First-principles data

TiVO3 (R3c) / CHGNet 0.3.0 (machine-learned potential) (remark: not the ground state) / unit-cell volume (hexagonal axes): 327.5 Å³ / number of atoms in the cell: 30
cubic TiOsCoGa (F-43m, No. 216) / HSEsol / unit-cell volume (Z = 4): 205.3 Å³
tetragonal YScInAl (P4mm, No. 99) / DFT-PBEsol / unit-cell volume (Z = 1): 88.35 Å³
tetragonal SrPd<sub>2</sub>SnSb (P4/nmm, No. 129) / DFT-r2SCAN / unit-cell volume (10 atoms): 231.4 Å³ / volume per atom: 23.14 Å³
trigonal Nb<sub>4</sub>Al<sub>4</sub>Si<sub>2</sub>C<sub>9</sub> (P-3m1, No. 164) / DFT-r2SCAN / unit-cell volume (Z = 1): 210.7 Å³ / volume per atom: 11.09 Å³
tetragonal Ag<sub>2</sub>BeGeTe<sub>4</sub> (I-4, No. 82) / HSE06+D3 / unit-cell volume: 434.1 Å³ / number of atoms in the cell: 16
Cs2HgPdF6 (P4/mmm) / DFT-r2SCAN / unit-cell volume: 179.9 Å³ / number of formula units Z: 1
cubic NbRuSn (F-43m, No. 216) / DFT-r2SCAN / unit-cell volume (12 atoms): 237.0 Å³
Pr2O2Te (I4/mmm) / DFT-PBEsol / unit-cell volume: 198.5 Å³ / number of atoms in the cell: 10
monoclinic Al<sub>2</sub>O<sub>3</sub> (C2/m, No. 12) / DFT-r2SCAN / unit-cell volume: 271.5 Å³ / number of formula units Z: 6
hexagonal LiHgC<sub>12</sub> (P6/mmm, No. 191) / PET-MAD-S 1.6 (machine-learned potential) / unit-cell volume: 172.0 Å³ / number of formula units Z: 1
orthorhombic MgY<sub>2</sub> (Cmcm, No. 63) / DFT-PBEsol / unit-cell volume: 337.1 Å³ / number of formula units Z: 4
monoclinic Mn<sub>2</sub>ZrF<sub>8</sub>·6H<sub>2</sub>O (C2/c, No. 15) / r2SCAN+U+rVV10 / unit-cell volume (Z = 4): 1046 Å³ / volume per atom: 9.020 Å³
cubic CrCu<sub>3</sub> (Pm-3m, No. 221) / DFT-PBEsol (remark: not the ground state) / unit-cell volume (Z = 1): 49.01 Å³
monoclinic HfZrGe<sub>2</sub>O<sub>8</sub> (Cm, No. 8) / DFT-HSE06 / unit-cell volume: 292.2 Å³ / number of formula units Z: 2
cubic ordered W<sub>0.75</sub>Mo<sub>0.25</sub> (Fm-3m, No. 225) / DFT-r2SCAN / unit-cell volume (16 atoms): 253.4 Å³
SnZrSiO6 (P2) / rigid-ion Morse (force field) / unit-cell volume (9 atoms): 191.5 Å³
tetragonal YMnRuGe<sub>2</sub> (I-4m2, No. 119) / MACE-MPA-0 (machine-learned potential) / unit-cell volume (Z = 2): 175.2 Å³ / volume per atom: 17.52 Å³
orthorhombic NbMoB<sub>2</sub> (Amm2, No. 38) / DFT-r2SCAN / unit-cell volume (8 atoms): 86.69 Å³
monoclinic LaPd<sub>3</sub>Zn<sub>9</sub> (C2/m, No. 12) / DFT-r2SCAN / unit-cell volume (Z = 2): 418.3 Å³
tetragonal CaPb<sub>2</sub>SnSe<sub>4</sub> (P4/mmm, No. 123) / r2SCAN+rVV10 / unit-cell volume: 222.8 Å³ / number of formula units Z: 1
wurtzite CdTe (P6<sub>3</sub>mc, No. 186) / HSE12 / unit-cell volume: 140.5 Å³ / number of atoms in the cell: 4 / volume per atom: 35.13 Å³
orthorhombic Ni<sub>2</sub>Ge<sub>3</sub>Si (Aem2, No. 39) / DFT-r2SCAN / unit-cell volume: 344.0 Å³ / number of formula units Z: 4
tetragonal AgGaTe<sub>2</sub> (I-42d, No. 122) / DFT-HSE06 / unit-cell volume: 494.2 Å³ / number of formula units Z: 4
tetragonal NbP (I4<sub>1</sub>md, No. 109) / PBE+D3(BJ)-ATM / unit-cell volume (8 atoms): 124.4 Å³
monoclinic C<sub>15</sub>H<sub>15</sub>IN<sub>2</sub>O<sub>4</sub> (Cc, No. 9) / r2SCAN+rVV10 / unit-cell volume: 1526 Å³ / number of atoms in the cell: 148
orthorhombic Y<sub>3</sub>Mg<sub>2</sub>Pd<sub>2</sub>CuAl (Amm2, No. 38) / DFT-r2SCAN / unit-cell volume: 375.7 Å³ / number of atoms in the cell: 18
cubic Ba<sub>4</sub>Sb<sub>3</sub> (I-43d, No. 220) / r2SCAN+rVV10 / unit-cell volume: 1139 Å³ / number of atoms in the cell: 28
Rb2NaMnO4 (P21/m) / DFT-r2SCAN / unit-cell volume: 276.3 Å³ / number of formula units Z: 2
hexagonal BaCuAs (P6<sub>3</sub>/mmc, No. 194) / DFT-HSE06 / unit-cell volume (Z = 2): 152.2 Å³
corundum-type Ti2O3 (R-3c) / optB86b-vdW / unit-cell volume (hexagonal axes): 309.9 Å³ / number of atoms in the cell: 30
BaGeAs2O6 (R-3) / DFT-HSE06 / unit-cell volume (hexagonal axes, Z = 3): 432.3 Å³